When NaLa₂PaO₆ (R3, no. 146) is calculated with r2SCAN + SOC, the spin splitting of the valence band is 83 meV and the CB spin splitting is 57 meV.
When In₂SnS₅ (P1, no. 1) is calculated with r2SCAN + SOC, the spin splitting of the valence band is 5 meV, the spin-splitting parameter α of the valence band is 0.05 eV Å and the CB spin splitting is 0.00 meV.
We ran r2SCAN + SOC on Na₂LiIrH₆ (P-3m1, no. 164) and found that its spin splitting of the valence band is 0.00 meV, its spin-splitting parameter α of the valence band is 0.00 eV Å, its CB spin splitting is 0.00 meV and its conduction-band spin-splitting coefficient α is 0.00 eV Å.
When Rb₃SeF₇ (P4/mbm, no. 127) is calculated with r2SCAN + SOC, the spin splitting of the valence band is 0.00 meV, the spin-splitting parameter α of the valence band is 0.00 eV Å, the CB spin splitting is 0.00 meV and the conduction-band spin-splitting coefficient α is 0.00 eV Å.
We ran r2SCAN + SOC on Bi₄MgO₈ (P1, no. 1) and found that its spin splitting of the valence band is 32 meV and its CB spin splitting is 36 meV.
We ran r2SCAN + SOC on C2H10Li2N2O8S2 (C2/c) and found that its spin splitting of the valence band is 0.00 meV, its spin-splitting parameter α of the valence band is 0.00 eV Å, its CB spin splitting is 0.00 meV and its conduction-band spin-splitting coefficient α is 0.00 eV Å.
We ran r2SCAN + SOC on Ag2TiTeO6 (R3) and found that its spin splitting of the valence band is 12 meV and its CB spin splitting is 0.00 meV.
We ran r2SCAN + SOC on K3WO3F3 (R3) and found that its spin splitting of the valence band is 0.00 meV, its CB spin splitting is 0.00 meV and its conduction-band spin-splitting coefficient α is 0.06 eV Å.
When magnesium monoxide (MgO) (P3m1, no. 156) is calculated with r2SCAN + SOC, the spin splitting of the valence band is 0.00 meV and the CB spin splitting is 0.00 meV.
We ran r2SCAN + SOC on ordered K₀.₅Na₀.₅PbF₃ (P2₁/c, no. 14) and found that its spin splitting of the valence band is 0.00 meV, its spin-splitting parameter α of the valence band is 0.00 eV Å, its CB spin splitting is 0.00 meV and its conduction-band spin-splitting coefficient α is 0.00 eV Å.
When RaH₂SiP₄O₁₄ (P-1, no. 2) is calculated with r2SCAN + SOC, the spin splitting of the valence band is 0.00 meV, the spin-splitting parameter α of the valence band is 0.00 eV Å, the CB spin splitting is 0.00 meV and the conduction-band spin-splitting coefficient α is 0.00 eV Å.
We ran r2SCAN + SOC on NaH2ICl8 (C2/m) and found that its spin splitting of the valence band is 0.00 meV, its spin-splitting parameter α of the valence band is 0.00 eV Å, its CB spin splitting is 0.00 meV and its conduction-band spin-splitting coefficient α is 0.00 eV Å.